Computed values

## sodium chromium oxide (NaCrO2) (space group I-4), start: HSE06
G0W0@HSE06 results
HSE06+G0W0 band gap: 2.84 eV
minimum direct quasiparticle gap within a single spin channel (G_0W_0, HSE06 starting point): 3.17 eV
CBM spin splitting ΔE_CBM (G₀W₀/HSE06): 0.39 eV
VBM spin splitting (G0W0, HSE06 starting point): 3.30 eV

## zincblende MnO, start: HSE06
G0W0@HSE06 results
HSE06+G0W0 band gap: 2.50 eV
minimum direct quasiparticle gap within a single spin channel (G_0W_0, HSE06 starting point): 2.53 eV
CBM spin splitting ΔE_CBM (G₀W₀/HSE06): 0.00 eV
VBM spin splitting (G0W0, HSE06 starting point): 0.00 eV
lab value: MnO (Fm-3m): band gap = 3.7 eV

## sodium nickel fluoride (NaNiF2) (space group P4/mmm), start: HSE06
G0W0@HSE06 results
HSE06+G0W0 band gap: 2.92 eV
minimum direct quasiparticle gap within a single spin channel (G_0W_0, HSE06 starting point): 3.16 eV
CBM spin splitting ΔE_CBM (G₀W₀/HSE06): 0.00 eV
VBM spin splitting (G0W0, HSE06 starting point): 0.00 eV

## NiO3H3 (space group R3), start: HSE06
G0W0@HSE06 results
HSE06+G0W0 band gap: 3.05 eV
minimum direct quasiparticle gap within a single spin channel (G_0W_0, HSE06 starting point): 3.18 eV
CBM spin splitting ΔE_CBM (G₀W₀/HSE06): 0.48 eV
VBM spin splitting (G0W0, HSE06 starting point): 0.29 eV

## cobalt iron titanium oxide (CoFe2TiO6) (space group R3), start: HSE06
G0W0@HSE06 results
HSE06+G0W0 band gap: 2.75 eV
minimum direct quasiparticle gap within a single spin channel (G_0W_0, HSE06 starting point): 3.59 eV
CBM spin splitting ΔE_CBM (G₀W₀/HSE06): 0.95 eV
VBM spin splitting (G0W0, HSE06 starting point): 0.76 eV

## NiTeO4 (space group Pnc2), start: HSE06
G0W0@HSE06 results
HSE06+G0W0 band gap: 3.17 eV
minimum direct quasiparticle gap within a single spin channel (G_0W_0, HSE06 starting point): 3.28 eV
CBM spin splitting ΔE_CBM (G₀W₀/HSE06): 0.00 eV
VBM spin splitting (G0W0, HSE06 starting point): 0.00 eV

## VSbO4 (space group I4_1md), start: HSE06
G0W0@HSE06 results
HSE06+G0W0 band gap: 2.16 eV
minimum direct quasiparticle gap within a single spin channel (G_0W_0, HSE06 starting point): 2.77 eV
CBM spin splitting ΔE_CBM (G₀W₀/HSE06): 0.27 eV
VBM spin splitting (G0W0, HSE06 starting point): 2.14 eV